Computed values

We ran r2SCAN meta-GGA on orthorhombic intermetallic Mn<sub>4</sub>FePt<sub>5</sub> (Pmmm) and found that its total spin moment is 0.00 μB per formula unit. We ran r2SCAN meta-GGA on tetragonal KRh<sub>2</sub>ZnP (potassium rhodium zinc phosphide) (P4/nmm) and found that its net magnetic moment is 0.00 μB per formula unit. We ran r2SCAN meta-GGA on monoclinic CaSi<sub>7</sub>N<sub>10</sub> (Pc) and found that its net moment is 0.00 μB/formula unit. We ran r2SCAN+rVV10 on tetragonal GdRh<sub>2</sub>Si<sub>2</sub> (gadolinium rhodium silicide) (I4/mmm) (remark: in its own antiferromagnetic order) and found that its magnetic moment is 0.00 μB per formula unit. We ran BLYP on orthorhombic NiCN<sub>2</sub> (nickel carbodiimide) (Cmcm) and found that its net magnetisation per formula unit is 0.00 μB. When HfCoCuAl (P-3m1) is calculated with r2SCAN meta-GGA, the net magnetisation per formula unit is 0.00 μB. We ran r2SCAN meta-GGA on orthorhombic Zr<sub>3</sub>MoSi<sub>4</sub>O<sub>16</sub> (Pmm2) and found that its total magnetic moment per formula unit is 0.00 μB. When cubic TeO<sub>3</sub> (tellurium trioxide) (Pm-3m) is calculated with r2SCAN+rVV10, the total magnetic moment is 0.00 μB/formula unit. We ran r2SCAN meta-GGA on hexagonal URhGe (uranium rhodium germanium) (P-62m) and found that its total spin moment is 2.24 μB per formula unit. We ran r2SCAN meta-GGA on cubic K<sub>2</sub>CoInH<sub>6</sub> (potassium cobalt indium hydride) (Fm-3m) and found that its net moment per formula unit is 0.00 μB. We ran r2SCAN+rVV10 on Ta3Ni4WTe4 (P2/m) and found that its total magnetic moment per formula unit is 0.00 μB. We ran r2SCAN meta-GGA on cubic Ba<sub>4</sub>Zn<sub>4</sub>Ge<sub>19</sub> (barium zinc germanide) (I-43m) and found that its total magnetic moment is 0.00 μB/formula unit.